{"compound": "monoclinic Sc5Al4", "space_group": "C2/m", "method": "r²SCAN", "ΔE_hull [meV atom⁻¹]": 98, "cohesive energy [eV per atom]": 4.18, "N(EF) [per eV per atom]": 0.76, "band-structure Sommerfeld coefficient γ_band [mJ/(mol K²)]": 16.11, "crystal density [g/cc]": 2.85}